MgV2ZrO6 in R3 (spins ferromagnetic) was studied in PBEsol, where its magnetic moment equals 0.40 μB per atom.
A C interstitial (C_i) in hexagonal Hf2AuN in P63/mmc, hexagonal was studied in r²SCAN, where its binding energy of one added C atom equals -1.65 eV, its volume that one added C atom takes up equals 2.5 Å³ and its change of the cell's net moment with one C atom added equals 0.00 μB.
hexagonal TbGa3 in P63/mmc, hexagonal was studied in r²SCAN (remark: metallic, and in good metals electrons carry most of the heat), where its electronic thermal conductivity by Wiedemann Franz at 300 K equals 37 W/(m K), its bulk over shear modulus equals 1.64, its longitudinal sound speed equals 4.24 km/s, its transverse sound speed equals 2.46 km/s, its mean sound speed equals 2.73 km/s, its Debye temperature equals 304 K and its minimum lattice thermal conductivity equals 0.71 W/(m K).
Within r2SCAN+rVV10, triclinic C16H24MgN2O8 in P-1, triclinic is found to have a calculated least direct gap of 3.79 eV.
Within r2SCAN+rVV10, NdTe in Fm-3m (remark: metallic, and in good metals electrons carry most of the heat) is found to have a bulk over shear modulus of 2.66, a longitudinal sound speed of 3.71 km/s, a transverse sound speed of 1.86 km/s, a mean sound speed of 2.08 km/s, a Debye temperature of 196 K and a minimum lattice thermal conductivity of 0.41 W/(m K).
Within r²SCAN, Hg3MoN4 in Pmn21 is found to have a calculated smallest direct gap of 0.601 eV.
Within r²SCAN, AgRhSnS4 in Imma is found to have an elastic constant (C44) of 41.7 GPa, an elastic constant (C55) of 45.9 GPa and an elastic constant (C66) of 23.6 GPa.
orthorhombic Pt2O3 in Cmmm, orthorhombic was studied in r²SCAN, where its density equals 12.34 g/cm³, its energy above competing phases equals 124 meV/atom, its cohesive energy equals 4.44 eV/atom and its states at Fermi level equals 0.34 per eV per atom.
cubic NaLaSn in F-43m, cubic was studied in r²SCAN, where its volume equals 35.5 Å³ per atom.
Within r2SCAN+rVV10, rhombohedral CuAlP2Se6 in R3, rhombohedral is found to have a rms displacement at 298 K (Cu, c) of 0.253 Å, a rms displacement at 298 K (Cu, perpendicular to c) of 0.107 Å, a rms displacement at 298 K (Al, c) of 0.142 Å, a rms displacement at 298 K (Al, perpendicular to c) of 0.102 Å, a rms displacement at 298 K (P, c) of 0.132 Å and a rms displacement at 298 K (P, perpendicular to c) of 0.087 Å.
The Hf self-interstitial (Hf_i) in tetragonal ordered Hf0.25Zr0.75O2 in I-42m, tetragonal was studied in r2SCAN with HSE06 band edges (remark: further charges may be stable), where its emission width at 300 K (hole capture at charge +3) equals 0.57 eV.
rhombohedral Na2PbMnBr6 in R3, rhombohedral was studied in r2SCAN+U+rVV10, where its volume equals 29.6 Å³ per atom.